First-principles data

According to HSE06 hybrid DFT, O 1s core electrons in inverse spinel nickel aluminate [Imma] has a BE relative to the VBM of 528.24 eV.